Simulation summary

At the PET-OMAD-S (machine-learned potential) level, HfTaC2 (P4/mmm, tetragonal) shows a conventional cell volume of 46.00 Å³ and a number of formula units Z of 1.

At the PBE level, nantokite (CuCl) shows a conventional cell volume of 161.0 Å³, a number of formula units Z of 4 and a volume per atom of 20.13 Å³.

According to HSE06, PtAl4Sn (P4/mmm, tetragonal) has a conventional cell volume (Z = 1) of 118.3 Å³ and a volume per atom of 19.72 Å³.

According to rVV10, SnCdS2 (P4/mmm) has a conventional cell volume (Z = 1) of 92.97 Å³.

According to r2SCAN, SbTeSe4 (P2/m, monoclinic) has a conventional cell volume (6 atoms) of 162.5 Å³.

At the PBE level, HfZrN2 (P4/mmm) shows a conventional cell volume (4 atoms) of 47.24 Å³ and a volume per atom of 11.81 Å³.

At the r2SCAN level, Ho3Os (Pnma, orthorhombic) shows a conventional cell volume (Z = 4) of 413.8 Å³.

According to r2SCAN, Si3KrO6 (I41/amd, tetragonal) has a conventional cell volume of 622.0 Å³ and a number of formula units Z of 4.

According to r2SCAN, rocksalt LuS has a conventional cell volume (Z = 4) of 154.0 Å³.

According to PET-OMat-S (machine-learned potential), Li2ZnMnO4 (P-6m2, hexagonal) has a conventional cell volume of 84.57 Å³ and a number of formula units Z of 1.

At the rev-vdW-DF2 level, MoSiGe (P3212, trigonal) shows a conventional cell volume of 131.6 Å³ and a number of formula units Z of 3.

According to r2SCAN, VMo2 (P21/m, monoclinic) has a conventional cell volume of 89.21 Å³ and a number of formula units Z of 2.

At the r2SCAN level, Ba4InGa3Bi4 (P3m1, trigonal) shows a conventional cell volume of 420.1 Å³ and a number of formula units Z of 1.

According to r2SCAN, Ag2In2Zr2Te5Se (Pm, monoclinic) has a conventional cell volume (12 atoms) of 353.3 Å³.

According to r2SCAN, Ti2TcNiCuGa (P3m1, trigonal) has a conventional cell volume of 81.54 Å³ and a number of atoms in the cell of 6.

At the HSE06 level, LaPS (Pnma) shows a conventional cell volume of 552.2 Å³, a number of formula units Z of 8 and a volume per atom of 23.01 Å³.